| Formula | Space group | Theory | Result |
|---|---|---|---|
| Fr$_{2}$NaGaCl$_{5}$F | I4mm, tetragonal | GGA-PBEsol | volume of the unit cell 523.0 Å³; number of formula units Z 2 |
| TeS$_{2}$ | R$\bar{3}$m, rhombohedral | r2SCAN+rVV10 | cell volume V (hexagonal axes, Z = 3) 224.5 Å³ |
| LaOsSi | P4/nmm, tetragonal | r²SCAN | unit-cell volume (Z = 2) 130.7 Å³ |
| CoIr | P4/mmm, tetragonal | PET-OMat-S (machine-learned potential) | volume of the conventional unit cell 25.22 Å³; number of atoms in the cell 2 |